Computed values

With r²SCAN+rVV10 on a learned potential's paths, we obtain for migration of the Sr vacancy in Sr3Al2As4 (space group C2/c) (ion charge: 2, path: the easiest that leads in all three directions) a migration barrier in all three directions of 1.93 eV.